Calculations on Zn5Al2S8 (I-4m2) with derived from HSE06, and from the study of self-trapping (r2SCAN, with the carrier's self-interaction removed), with any spin-orbit correction yield a calculated Eg (incl. any SOC shift) − STH level depth of 2.98 eV.
With derived from HSE06, and from the study of self-trapping (r2SCAN, with the carrier's self-interaction removed), with any spin-orbit correction, we obtain for Mg3Be4CdH16 (P-4) a calculated Eg (incl. any SOC shift) − STH level depth of 1.22 eV.